{"formula": "Sr2Rh3Ge2", "sg": "Pmma", "xc": "r2SCAN", "NN Rh–Ge separation [angstrom]": 2.44, "NN Sr–Rh separation [angstrom]": 3.04}
{"formula": "As1 Mg1 Ru1", "sg": "P-62m, No. 189", "xc": "r2SCAN", "magnitude of the Ru quadrupole coupling constant [MHz]": 81.5, "highest-frequency Ru NQR line [MHz]": 23.3}
{"formula": "Cs4 Cu1 K1 O2 Te1", "sg": "P4/mmm, No. 123", "xc": "SCAN+rVV10", "V/N [Å^3/atom]": 35.3}
{"formula": "Co3 Fe3 Si3 Ta2 Ti1", "sg": "Imm2, No. 44", "xc": "TM", "remark": "doubtful: it includes the strain energy of another functional's geometry", "mixing energy relative to TiFeCoSi and TaFeCoSi in the F-43m structure [meV per atom]": 2.597}
{"formula": "Hf3 O10 Sr4", "sg": "I4/mmm, No. 139", "case": "-0.5% equibiaxial strain in (110)", "xc": "r2SCAN", "electron band mass [m₀]": 0.51}
{"formula": "F6 Li2 Tc1", "sg": "P42/mnm, No. 136", "xc": "r2SCAN shifted to the HSE06 gap", "n_o(589 nm)": 1.57, "refractive index along the c axis at 589 nm": 1.61}
{"formula": "Fr2TlF5", "sg": "P4/mmm", "xc": "r2SCAN", "m_e* (DOS) [m₀]": 0.81, "300 K effective density of conduction-band states N_C [cm^-3]": 1.8e+19, "energy separation to the next conduction band [eV]": 3.16, "m_h [m₀]": 12, "m_dh* [m₀]": 14, "N_V (300 K) [cm^-3]": 1.3e+21}
{"formula": "Ba2CeCdSe5", "sg": "Cmc21", "xc": "r2SCAN+rVV10", "V_zz at the Cd nucleus [×10²¹ V/m²]": 14.0, "quadrupole asymmetry parameter for cadmium": 0.46}